tetragonal Hf2NbAl (P4/mmm); r2SCAN; absolute local spin moment on Nb including SOC: 0.44 μ_B
SiSe2 (P21/c), N on Se's site, site 4e at 0.49 0.19 0.73, in the growth that favours it most; r2SCAN+rVV10 with HSE06 band edges (remark: further charges may be stable); defect formation energy ΔH_D,q (q = 0, E_F = E_V): 2.38 eV; defect formation energy ΔH_D,q (q = -1, E_F = E_V): 3.28 eV
trigonal SrInFeF6 (P3m1), on the lattice of BaInFeF6; HSE06 (remark: without LO-TO splitting); ω_max(Γ): 517 cm^-1
tetragonal SmAuSb2 (P4/nmm); r2SCAN+rVV10; λ at the reflectance dip: 670 nm; reflectance at the dip minimum: 53 %
ZrNb2Ge (Cmcm); r2SCAN; ρλ figure of merit along the worst transport axis: 34.6 ×10⁻¹⁶ Ω m²
CaPdAs (P-6m2); r2SCAN; Ca-site V_zz: -0.49 ×10²¹ V/m²; EFG asymmetry parameter η at the Ca site: 0.00; Ca quadrupolar coupling constant C_Q (absolute value): 0.482 MHz; max. NQR freq. (Ca): 0.103 MHz; As-site V_zz: -2.45 ×10²¹ V/m²; EFG asymmetry parameter η at the As site: 0.00
monoclinic Rh2GeSb (P2_1/m); r2SCAN; stiffness matrix element C44: 74.9 GPa; stiffness matrix element C55: 94.2 GPa; stiffness matrix element C66: 90.6 GPa; stiffness matrix element C15: 11.1 GPa; stiffness matrix element C25: 8.3 GPa; stiffness matrix element C35: -10.6 GPa
monoclinic Be(NH3)2F2 (P2_1/c); r2SCAN+rVV10; conduction-band density-of-states effective mass: 0.56 m0; effective conduction band density of states (300 K): 1.1e+19 cm⁻³; energy offset of the second conduction band from the first: 1.20 eV; effective hole mass: 4.2 m0; density-of-states mass m_d* for holes: 6.7 m0; effective valence band density of states (300 K): 4.4e+20 cm⁻³
monoclinic RuO4 (C2/c), at 3 GPa; G0W0+BSE; first bright exciton energy E_X: 3.692 eV
tetragonal LaEu2SnN (P4/mmm); r2SCAN+rVV10; mean Bader charge on lanthanum atoms: 1.42 e; mean Bader charge on europium atoms: 1.24 e; mean Bader charge on tin atoms: -2.07 e; mean Bader charge on nitrogen atoms: -1.84 e
MnSb(10-11) on BaH2(001); r2SCAN+rVV10 (remark: this method failed a lab check: work of separation); W_sep: 1.37 J/m^2
monoclinic NbV2S6 (Cm); r2SCAN+D3(BJ); average DOS within approximately ±0.4 eV of the Fermi level: 0.274 states/eV per atom; spin polarisation near the Fermi level: -52.63 %; Voigt–Reuss–Hill shear modulus: 30.90 GPa; VRH-averaged elastic modulus E: 76.60 GPa; maximum local spin moment: 1.132 μ_B; VRH Poisson's ratio: 0.239
Hf12.5Al25O62.5 glass, Hf-site W (W_Hf), mean over sites; r2SCAN (remark: the same calculation in HSE06 failed its lab check; a learned potential made the glass); (2+/+) CTL above the VBM: 1.93 eV; (+/0) CTL above the VBM: 2.78 eV; (0/-) CTL above the VBM: 3.82 eV
monoclinic Mg(NH3)2Cl2 (C2/m), Mg-site Al (Al_Mg), in equilibrium with the phases into which the crystal would decompose; r2SCAN+rVV10 with HSE06 band edges (remark: The perfect crystal gains by a distortion that a defect or a carrier set off in another calculation, so it is probably unstable at 0 K, and these numbers are for the undistorted form); defect formation energy ΔH_D,q (q = +1, E_F = E_V): -2.44 eV; defect formation energy ΔH_D,q (q = -1, E_F = E_V): 8.89 eV
cubic Rh3Ru (Pm-3m), on the lattice of Rh3Co; HISS; calculated band gap: 0.00 eV
tetragonal Sc3Co2Ru (P4/mmm); r2SCAN; mean Bader charge on scandium atoms: 1.44 e; mean Bader charge on cobalt atoms: -1.34 e; mean Bader charge on ruthenium atoms: -1.63 e
CrB-type NbB; RPA on RPBE's orbitals, for r2SCAN's lowest face; E_surf (RPA): 3.44 J/m^2
theta-Al2O3, Mg–Hf complex (Mg_Al–Hf_Al); HSE06; E_bind for (Hf_Al–Mg_Al)^• formed from Hf_Al^• + Mg_Al^× (positive = bound): 0.25 eV; E_bind for (Hf_Al–Mg_Al)^× formed from Hf_Al^• + Mg_Al′ (positive = bound): 0.68 eV; E_bind for (Hf_Al–Mg_Al)′ formed from Hf_Al^× + Mg_Al′ (positive = bound): 0.18 eV; E_bind for (Hf_Al–Mg_Al)′′ formed from Hf_Al′ + Mg_Al′ (positive = bound): -0.17 eV
hexagonal WMoSe3S (P-6m2); r2SCAN+rVV10; m_e* (∥ ab): 0.29 m0
Zr4N (Cmce); r2SCAN; ρλ figure of merit along the worst transport axis: 28.7 ×10⁻¹⁶ Ω m²
Au4Mg3In5 (P-43m); LDA; enthalpy of formation: -0.40 eV atom⁻¹
tetragonal Cs2KCr2Br7 (I4/mmm); r2SCAN+U+rVV10; magnetization M: 0.67 μ_B/atom
zinc-blende GaAs (F-43m), C on As's site next to C on As's site; HSE06; E_bind for Fermi energy at the valence band edge (positive = bound): -0.49 eV; E_bind for Fermi energy at mid-gap (positive = bound): -0.49 eV; E_bind for Fermi energy at the conduction band edge (positive = bound): -0.49 eV; E_bind for neutral defects (positive = bound): -0.49 eV
C30H28N2O4S4 (P-1); r2SCAN+rVV10 shifted to the HSE06 gap; calculated absorption edge offset above E_g: 0.08 eV; direct-transition absorption onset at α = 10 × 10⁴ cm⁻¹: 1.87 eV; limiting efficiency of a 0.5-micrometre-thick solar cell based on the direct absorption spectrum: 20.5 %
amorphous Hf50Al37Ta13 oxide; r2SCAN+rVV10 (remark: a learned potential made the glass); harmonic phonon specific heat at 500 K: 0.409 J g⁻¹ K⁻¹; harmonic phonon specific heat at 600 K: 0.425 J g⁻¹ K⁻¹
tetragonal BaScSe2F (P4/mmm); r2SCAN; m_e* (∥ ab): 0.27 m0; m_e* along c: 3.0 m0
monoclinic Na2AgSiO4 (C2/c); r2SCAN; magnetization M: 0.00 μ_B/atom
CaPdSeO6 (P312); r2SCAN; largest longitudinal component of the piezoelectric stress tensor in any direction: 0.27 C m⁻²; highest longitudinal piezoelectric charge constant d: 1.7 pC/N; largest shear piezoelectric strain coefficient: 3.5 pC/N; magnitude of the piezoelectric charge constant under hydrostatic pressure: 0.0 pC/N; largest longitudinal open-circuit electric field per unit uniaxial stress: 16.3 mV m/N; highest thickness coupling coefficient k_t²: 0.2 %
tetragonal Rb3Hg2Cl7 (I4/mmm); r2SCAN+rVV10; in-plane (ab) hole effective mass: 0.63 m0
NbIn (P21/m); r2SCAN; 4d-projected local density of states at the Fermi level per eV per niobium atom: 0.51; 5s-projected local density of states at the Fermi level per eV per indium atom: 0.015; 5p-projected local density of states at the Fermi level per eV per indium atom: 0.10
U2Co6Al19 (C2/m); r2SCAN; Fermi-level density of states g(E_F) in the presence of SOC: 0.33 per eV per atom
rhombohedral LaLiO2 (R-3m); r2SCAN; wavenumber of the lowest-lying optical phonon at the Brillouin zone centre (negative if imaginary): 166.1 cm^-1; mean clamped-ion dielectric constant: 3.322; static refractive index n(0) averaged over directions: 1.823; birefringence Δn (n_e − n_o): -0.258